DFT results

[r2SCAN+SOC] Pt₄Si₃Ge (Pm): unit-cell volume = 123.1 Å³, number of formula units Z = 1